DFT results

* Al$_2$Au$_2$Sr [P4/nmm]: r2SCAN+SOC unit-cell volume (10 atoms) 210.6 Å³
* Mo2S3Se [P3m1]: rev-vdW-DF2 unit-cell volume 109.2 Å³, number of formula units Z 1
* SnCN$_2$H$_5$IBr$_2$ [Pm]: PET-MAD-S 1.6 (machine-learned potential) volume of the conventional unit cell (12 atoms) 236.1 Å³
* Na2LiFeF6 [P21/c]: r2SCAN+U volume of the conventional unit cell 222.2 Å³, number of formula units Z 2
* ordered AlP$_{0.2}$Sb$_{0.8}$ [Imm2]: PBEsol volume of the unit cell (20 atoms) 545.8 Å³
* Zn$_8$AuMg$_3$ [R3m]: r2SCAN unit cell volume (hexagonal axes, 36 atoms) 562.0 Å³
* B$_2$NP [P$\bar{4}$m2]: GFN1-xTB (tight binding) volume of the unit cell (Z = 1) 35.47 Å³
* Mo$_3$Ni$_2$O$_8$ [P6$_3$mc]: r2SCAN+U volume of the conventional unit cell 283.9 Å³, number of atoms in the cell 26